crystal	space group	system	method	cubic force at classical thermal amplitudes (% of harmonic)	Γ_4ph as a percentage of Γ_total for heat-carrying phonons	Wigner coherence term as a percentage of total κL
Cd₂Ge₂AsP₃	#5	absolute temperature 600 K	r2SCAN meta-GGA	25	20	2